Boltzmann equation in r2SCAN predicts that pyrochlore Ti$_{2}$Tb$_{2}$O$_{7}$ has a mean relative spectral width of the phonon modes at 300 K from Boltzmann transport theory at the r²SCAN level of 19.40 %.
r2SCAN+rVV10 with HSE06 band edges gives F on S's site in Ba2BiInS5 (Cmc21) (site 4a at 0 0.5 0.91, in the growth that favours it most) a formation energy at the VBM for charge state +1 of -0.28 eV and a formation energy at the VBM for charge state -1 of 3.32 eV.
MACE-MPA-0 (machine-learned potential) gives the (11-20) surface of InGaTe (P3m1) (10.4 Å film) a surface energy per unit area of 0.25 J m-2.
r2SCAN+rVV10 gives CrKP$_{2}$Se$_{2}$S$_{5}$ (C2, No. 5) a distance to the convex hull of 2 meV per atom, a cohesive energy per atom of 3.62 eV/atom and a calculated density of 2.98 g/cm³.
r2SCAN meta-GGA gives BeAl2GeN4 (I-42m) a magnetic moment of 0.00 Bohr magnetons per atom.
r2SCAN with HSE06 band edges predicts that V$_\text{Zr}$ in TiZrPb$_{2}$O$_{6}$ (R3m, No. 160) has a zero-phonon line for electron capture in charge state 0 of 2.75 eV and an average phonon energy for electron capture in charge state 0 of 105 meV.
HSE06 + spin-orbit coupling predicts that n = 2 Ruddlesden–Popper Hf$_{2}$Ba$_{3}$S$_{7}$ has an undoped Seebeck coefficient at 900 K of -662 uV/K.
r2SCAN meta-GGA gives AlMo$_{2}$Ge$_{3}$ (C2, No. 5) an average volume per atom of 15.0 Å3/atom.
DFT-LDA predicts that β-MoGe2 (I4/mmm) has a softest optical mode frequency at q = 0 (negative if unstable) of 193.8 cm^-1.
r2SCAN meta-GGA gives Fe$_{4}$HfB (P6/mmm, No. 191) an unscreened Drude ħω_p of 3.81 eV, a minimum unscreened ħω_p over polarizations of 3.49 eV, a position of the lowest plasmon resonance of 17.55 eV, a −Re(ε)/Im(ε) at a wavelength of 633 nm of 0.02, a solar absorptivity of the opaque material of 39 % and a T$_{vis}$ of a 10 nm film of 20 %.
r2SCAN + spin-orbit coupling predicts that Sr$_{2}$P$_{4}$O$_{12}$·6H$_{2}$O (P$\bar{1}$, No. 2) has a spin-splitting energy ΔE (VB) of 0.00 meV, a coefficient α of the SOC-induced valence-band spin splitting of 0.00 eV Å, a conduction-electron spin splitting of 0.00 meV and a spin-splitting coefficient α for conduction electrons of 0.00 eV Å.
r2SCAN meta-GGA predicts that KInS$_{2}$O$_{8}$ (C2/m, No. 12) has a m$_{h}$* (∥ b) of 2.5 m_e, a hole eff. mass (7° from [10$\bar{1}$]) of 3.4 m_e and a hole eff. mass (9° from [101]) of 13 m_e.